Calculated properties

Crystal & Space group & Method & Result \\
\hline
C7H11Cl3O & P-1 & r2SCAN+rVV10 & density-of-states mass of conduction electrons 9.1 mₑ; conduction band effective density of states N$_c$ at 300 K 6.9e+20 cm^-3; energy difference between the first and second conduction bands 0.00 eV; hole effective mass 49 mₑ; DOS effective mass m*$_{DOS}$ (holes) 16 mₑ; N$_v$ at 300 K 1.7e+21 cm^-3 \\
C12H10N4O3 & P-1 & r2SCAN+rVV10 & density-of-states mass of conduction electrons 3.9 mₑ; conduction band effective density of states N$_c$ at 300 K 1.9e+20 cm^-3; energy difference between the first and second conduction bands 0.25 eV; hole effective mass 5.7 mₑ; DOS effective mass m*$_{DOS}$ (holes) 7.5 mₑ; N$_v$ at 300 K 5.1e+20 cm^-3 \\
Sr$_2$AgAs$_2$O$_8$ & C2/m, monoclinic & r2SCAN & density-of-states mass of conduction electrons 5.2 mₑ; conduction band effective density of states N$_c$ at 300 K 3e+20 cm^-3; splitting between the lowest CB and the next like-spin CB 2.32 eV; hole effective mass 4.0 mₑ; DOS effective mass m*$_{DOS}$ (holes) 4.5 mₑ; N$_v$ at 300 K 2.4e+20 cm^-3 \\
RbLiNd2Mo4O16 & C2/c & r2SCAN & density-of-states mass of conduction electrons 11 mₑ; conduction band effective density of states N$_c$ at 300 K 8.9e+20 cm^-3; energy difference between the first and second conduction bands 0.00 eV; hole effective mass 4.8 mₑ; DOS effective mass m*$_{DOS}$ (holes) 5.1 mₑ; N$_v$ at 300 K 2.9e+20 cm^-3 \\
V2O5 & C2/m & r2SCAN+rVV10 & density-of-states mass of conduction electrons 3.0 mₑ; conduction band effective density of states N$_c$ at 300 K 1.3e+20 cm^-3; energy difference between the first and second conduction bands 1.32 eV; hole effective mass 2.5 mₑ; DOS effective mass m*$_{DOS}$ (holes) 6.0 mₑ; N$_v$ at 300 K 3.7e+20 cm^-3 \\
RbPr2CuS4 & Cmcm & r2SCAN+rVV10 & density-of-states mass of conduction electrons 0.82 mₑ; conduction band effective density of states N$_c$ at 300 K 1.9e+19 cm^-3; energy difference between the first and second conduction bands 0.00 eV; hole effective mass 1.7 mₑ; DOS effective mass m*$_{DOS}$ (holes) 1.9 mₑ; N$_v$ at 300 K 6.8e+19 cm^-3 \\
manganese borohydride (Mn(BH$_4$)$_2$) & I4$_1$/acd, tetragonal & r2SCAN & density-of-states mass of conduction electrons 12 mₑ; conduction band effective density of states N$_c$ at 300 K 1.1e+21 cm^-3; splitting between the lowest CB and the next like-spin CB 0.00 eV; hole effective mass 4.7 mₑ; DOS effective mass m*$_{DOS}$ (holes) 6.3 mₑ; N$_v$ at 300 K 3.9e+20 cm^-3 \\
C$_{16}$H$_{12}$Cl$_4$N$_2$O$_2$ & C2/c, monoclinic & r2SCAN+rVV10 & density-of-states mass of conduction electrons 1.7 mₑ; conduction band effective density of states N$_c$ at 300 K 5.6e+19 cm^-3; energy difference between the first and second conduction bands 0.23 eV; hole effective mass 13 mₑ; DOS effective mass m*$_{DOS}$ (holes) 8.8 mₑ; N$_v$ at 300 K 6.6e+20 cm^-3 \\
RhAsS & Pmn21 & r2SCAN & density-of-states mass of conduction electrons 0.89 mₑ; conduction band effective density of states N$_c$ at 300 K 2.1e+19 cm^-3; energy difference between the first and second conduction bands 0.00 eV; hole effective mass 0.56 mₑ; DOS effective mass m*$_{DOS}$ (holes) 0.78 mₑ; N$_v$ at 300 K 1.7e+19 cm^-3 \\
BaCoC$_2$O$_6$ & P$\bar{1}$, triclinic & r2SCAN+U & density-of-states mass of conduction electrons 26 mₑ; conduction band effective density of states N$_c$ at 300 K 3.3e+21 cm^-3; splitting between the lowest CB and the next like-spin CB 0.67 eV; hole effective mass 5.2 mₑ; DOS effective mass m*$_{DOS}$ (holes) 5.5 mₑ; N$_v$ at 300 K 3.2e+20 cm^-3 \\
Gd$_2$O$_2$ICl & P4mm, tetragonal & r2SCAN+rVV10 & density-of-states mass of conduction electrons 3.3 mₑ; conduction band effective density of states N$_c$ at 300 K 1.5e+20 cm^-3; splitting between the lowest CB and the next like-spin CB 0.09 eV; energy offset to the CBM of the other spin channel 0.20 eV; hole effective mass 0.88 mₑ; DOS effective mass m*$_{DOS}$ (holes) 2.7 mₑ \\
Zn$_2$Sr$_2$AsP$_2$ & C2/m, monoclinic & r2SCAN & density-of-states mass of conduction electrons 1.2 mₑ; conduction band effective density of states N$_c$ at 300 K 3.5e+19 cm^-3; energy difference between the first and second conduction bands 0.16 eV; hole effective mass 0.44 mₑ; DOS effective mass m*$_{DOS}$ (holes) 1.2 mₑ; N$_v$ at 300 K 3.2e+19 cm^-3 \\
Zr$_2$O$_9$As$_2$ & C2/m, monoclinic & r2SCAN & density-of-states mass of conduction electrons 8.5 mₑ; conduction band effective density of states N$_c$ at 300 K 6.2e+20 cm^-3; energy difference between the first and second conduction bands 0.00 eV; hole effective mass 4.3 mₑ; DOS effective mass m*$_{DOS}$ (holes) 6.6 mₑ; N$_v$ at 300 K 4.2e+20 cm^-3 \\
CmI$_3$ & R$\bar{3}$, rhombohedral & r2SCAN+rVV10 & density-of-states mass of conduction electrons 26 mₑ; conduction band effective density of states N$_c$ at 300 K 3.3e+21 cm^-3; splitting between the lowest CB and the next like-spin CB 0.01 eV; hole effective mass 1.2 mₑ; DOS effective mass m*$_{DOS}$ (holes) 1.7 mₑ; N$_v$ at 300 K 5.7e+19 cm^-3 \\
C14H12O8S4 & P-1 & r2SCAN+rVV10 & density-of-states mass of conduction electrons 4.8 mₑ; conduction band effective density of states N$_c$ at 300 K 2.6e+20 cm^-3; energy difference between the first and second conduction bands 0.37 eV; hole effective mass 2.8 mₑ; DOS effective mass m*$_{DOS}$ (holes) 3.3 mₑ; N$_v$ at 300 K 1.5e+20 cm^-3 \\
MnCu$_2$I$_4$ & P$\bar{4}$2m, tetragonal & r2SCAN+U+rVV10 & density-of-states mass of conduction electrons 0.57 mₑ; conduction band effective density of states N$_c$ at 300 K 1.1e+19 cm^-3; splitting between the lowest CB and the next like-spin CB 0.05 eV; hole effective mass 1.5 mₑ; DOS effective mass m*$_{DOS}$ (holes) 3.0 mₑ; N$_v$ at 300 K 1.3e+20 cm^-3 \\